Computed values

r²SCAN gives Ba5InGa5 (P-6m2) a ħω_p (intraband, unscreened) of 2.02 eV, a position of the lowest plasmon resonance of 9.93 eV, a solar-weighted absorptance of an optically thick sample of 49 %, a visible transmittance T_vis at a film thickness of 10 nm of 28 %, a width of the hyperbolic frequency range of 0.00 eV and an average interband contribution to Im(ε) in the 800–2500 nm range of 25. r²SCAN predicts that YIr4B4 (P42/n) has a ħω_p (intraband, unscreened) of 2.46 eV, a minimum Drude plasma frequency over polarization directions of 1.69 eV, a solar-weighted absorptance of an optically thick sample of 51 %, a visible transmittance T_vis at a film thickness of 10 nm of 23 % and an average interband contribution to Im(ε) in the 800–2500 nm range of 25. r²SCAN predicts that CaMgCu4 (F-43m) has a ħω_p (intraband, unscreened) of 5.61 eV, a position of the lowest plasmon resonance of 8.99 eV, a localised surface plasmon Q factor (−ε1/ε2) for 633 nm light of 1.2, a solar-weighted absorptance of an optically thick sample of 27 %, a visible transmittance T_vis at a film thickness of 10 nm of 38 % and an average interband contribution to Im(ε) in the 800–2500 nm range of 33. r2SCAN+U gives BiU3O4 (P4/mmm) a ħω_p (intraband, unscreened) of 2.25 eV, a position of the lowest plasmon resonance of 15.31 eV, a solar-weighted absorptance of an optically thick sample of 67 %, a visible transmittance T_vis at a film thickness of 10 nm of 62 % and an average interband contribution to Im(ε) in the 800–2500 nm range of 11. r²SCAN predicts that Sc2HfIr (Cmcm) has a ħω_p (intraband, unscreened) of 2.89 eV, a minimum Drude plasma frequency over polarization directions of 1.87 eV, a position of the lowest plasmon resonance of 13.89 eV, a localised surface plasmon Q factor (−ε1/ε2) for 633 nm light of 0.04, a solar-weighted absorptance of an optically thick sample of 44 % and a visible transmittance T_vis at a film thickness of 10 nm of 27 %. r²SCAN predicts that Sc2Ni2Zn3 (C2/m) has a ħω_p (intraband, unscreened) of 4.18 eV, a minimum Drude plasma frequency over polarization directions of 2.84 eV, a position of the lowest plasmon resonance of 13.56 eV, a localised surface plasmon Q factor (−ε1/ε2) for 633 nm light of 0.31, a solar-weighted absorptance of an optically thick sample of 39 % and a visible transmittance T_vis at a film thickness of 10 nm of 29 %. r²SCAN predicts that PaPt5 (F-43m) has a ħω_p (intraband, unscreened) of 3.33 eV, a localised surface plasmon Q factor (−ε1/ε2) for 633 nm light of 0.11, a solar-weighted absorptance of an optically thick sample of 37 %, a visible transmittance T_vis at a film thickness of 10 nm of 13 % and an average interband contribution to Im(ε) in the 800–2500 nm range of 48. r²SCAN gives Mg2Ir2Si3 (C2/m) a ħω_p (intraband, unscreened) of 4.82 eV, a minimum Drude plasma frequency over polarization directions of 3.64 eV, a position of the lowest plasmon resonance of 19.83 eV, a localised surface plasmon Q factor (−ε1/ε2) for 633 nm light of 0.04, a solar-weighted absorptance of an optically thick sample of 48 % and a visible transmittance T_vis at a film thickness of 10 nm of 40 %. r²SCAN predicts that CaYSn2 (Pmc21) has a ħω_p (intraband, unscreened) of 3.11 eV, a minimum Drude plasma frequency over polarization directions of 2.04 eV, a position of the lowest plasmon resonance of 12.90 eV, a solar-weighted absorptance of an optically thick sample of 53 %, a visible transmittance T_vis at a film thickness of 10 nm of 29 % and a width of the hyperbolic frequency range of 0.00 eV. r²SCAN predicts that Ti6GeN (R-3m) has a ħω_p (intraband, unscreened) of 2.49 eV, a minimum Drude plasma frequency over polarization directions of 2.17 eV, a position of the lowest plasmon resonance of 17.17 eV, a solar-weighted absorptance of an optically thick sample of 44 %, a visible transmittance T_vis at a film thickness of 10 nm of 16 % and a width of the hyperbolic frequency range of 0.00 eV. r²SCAN gives Pd4CuAu4 (I4/mmm) a ħω_p (intraband, unscreened) of 6.21 eV, a position of the lowest plasmon resonance of 23.67 eV, a localised surface plasmon Q factor (−ε1/ε2) for 633 nm light of 0.54, a solar-weighted absorptance of an optically thick sample of 34 %, a visible transmittance T_vis at a film thickness of 10 nm of 29 % and a width of the hyperbolic frequency range of 0.00 eV. r²SCAN gives Sc6MgAl (P4/mmm) a ħω_p (intraband, unscreened) of 2.66 eV, a minimum Drude plasma frequency over polarization directions of 2.25 eV, a position of the lowest plasmon resonance of 13.00 eV, a localised surface plasmon Q factor (−ε1/ε2) for 633 nm light of 0.46, a solar-weighted absorptance of an optically thick sample of 42 % and a visible transmittance T_vis at a film thickness of 10 nm of 39 %. r²SCAN gives SrIrSn (C2/m) a ħω_p (intraband, unscreened) of 2.89 eV, a minimum Drude plasma frequency over polarization directions of 1.20 eV, a position of the lowest plasmon resonance of 12.25 eV, a solar-weighted absorptance of an optically thick sample of 50 %, a visible transmittance T_vis at a film thickness of 10 nm of 32 % and a width of the hyperbolic frequency range of 0.09 eV. r2SCAN+rVV10 gives AuTeSe (P3m1) a ħω_p (intraband, unscreened) of 7.41 eV, a minimum Drude plasma frequency over polarization directions of 7.16 eV, a position of the lowest plasmon resonance of 16.95 eV, a localised surface plasmon Q factor (−ε1/ε2) for 633 nm light of 2.4, a solar-weighted absorptance of an optically thick sample of 16 % and a visible transmittance T_vis at a film thickness of 10 nm of 28 %. r²SCAN gives La2H5 (I41/amd) a ħω_p (intraband, unscreened) of 2.29 eV, a minimum Drude plasma frequency over polarization directions of 1.84 eV, a position of the lowest plasmon resonance of 9.76 eV, a solar-weighted absorptance of an optically thick sample of 73 %, a visible transmittance T_vis at a film thickness of 10 nm of 76 % and a width of the hyperbolic frequency range of 0.02 eV. r²SCAN predicts that Hf2InAl (P4/mmm) has a ħω_p (intraband, unscreened) of 4.92 eV, a minimum Drude plasma frequency over polarization directions of 2.88 eV, a position of the lowest plasmon resonance of 16.13 eV, a solar-weighted absorptance of an optically thick sample of 43 %, a visible transmittance T_vis at a film thickness of 10 nm of 28 % and a width of the hyperbolic frequency range of 0.00 eV.